First-principles data

[r2SCAN+U] Al2Co3O12Si3 garnet: average atomic basin volume of cobalt from Bader analysis = 9.3 Å3, average atomic basin volume of aluminum from Bader analysis = 3.1 Å3, average atomic basin volume of silicon from Bader analysis = 2.8 Å3, average atomic basin volume of oxygen from Bader analysis = 12.1 Å3
[r2SCAN] PaUSbN2 [I4mm]: average atomic basin volume of protactinium from Bader analysis = 18.7 Å3, average atomic basin volume of uranium from Bader analysis = 19.2 Å3, average atomic basin volume of antimony from Bader analysis = 34.4 Å3, average atomic basin volume of nitrogen from Bader analysis = 12.0 Å3
[r2SCAN+rVV10] Ag2Br8TcTl [P-1]: average atomic basin volume of thallium from Bader analysis = 25.4 Å3, average atomic basin volume of silver from Bader analysis = 21.7 Å3, average atomic basin volume of technetium from Bader analysis = 13.9 Å3, average atomic basin volume of bromine from Bader analysis = 32.2 Å3
[r2SCAN] O6Si2TlY [C2/c]: average atomic basin volume of thallium from Bader analysis = 24.9 Å3, average atomic basin volume of yttrium from Bader analysis = 12.4 Å3, average atomic basin volume of silicon from Bader analysis = 2.9 Å3, average atomic basin volume of oxygen from Bader analysis = 15.5 Å3
[r2SCAN] Hf5PdZn4 [P4/mmm]: average atomic basin volume of hafnium from Bader analysis = 16.2 Å3, average atomic basin volume of palladium from Bader analysis = 21.9 Å3, average atomic basin volume of zinc from Bader analysis = 18.7 Å3
[r2SCAN+U] MnO5P [C2/c]: average atomic basin volume of manganese from Bader analysis = 6.5 Å3, average atomic basin volume of phosphorus from Bader analysis = 2.8 Å3, average atomic basin volume of oxygen from Bader analysis = 13.5 Å3
[r2SCAN] Bi2In5Sn4 [C2/m]: average atomic basin volume of indium from Bader analysis = 26.4 Å3, average atomic basin volume of tin from Bader analysis = 28.2 Å3, average atomic basin volume of bismuth from Bader analysis = 33.9 Å3
[r2SCAN] Ca2Pt5Si2 [P4/mmm]: average atomic basin volume of calcium from Bader analysis = 11.6 Å3, average atomic basin volume of platinum from Bader analysis = 21.4 Å3, average atomic basin volume of silicon from Bader analysis = 11.9 Å3
[r2SCAN] lithium superoxide (LiO2) [Immm]: average atomic basin volume of lithium from Bader analysis = 3.0 Å3, average atomic basin volume of oxygen from Bader analysis = 12.0 Å3
[r2SCAN] AuLi2Sn2 [I4_1/amd]: average atomic basin volume of lithium from Bader analysis = 3.9 Å3, average atomic basin volume of gold from Bader analysis = 32.1 Å3, average atomic basin volume of tin from Bader analysis = 31.9 Å3
[r2SCAN+U] Fe3F8·2H2O [P-1]: average atomic basin volume of iron from Bader analysis = 8.0 Å3, average atomic basin volume of oxygen from Bader analysis = 18.4 Å3, average atomic basin volume of hydrogen from Bader analysis = 1.8 Å3, average atomic basin volume of fluorine from Bader analysis = 14.6 Å3
[r2SCAN] CsNa3P4O12·4H2O [Imm2]: average atomic basin volume of cesium from Bader analysis = 37.4 Å3, average atomic basin volume of sodium from Bader analysis = 8.4 Å3, average atomic basin volume of hydrogen from Bader analysis = 2.1 Å3, average atomic basin volume of phosphorus from Bader analysis = 3.0 Å3, average atomic basin volume of oxygen from Bader analysis = 18.1 Å3